Computed values

| Formula | Symmetry | Theory | Unit cell volume [Å³] | Number of formula units Z |
|---|---|---|---|---|
| monoclinic Bi₄PbGe₅O₁₈ | Pm | r2SCANh | 431.2 | 1 |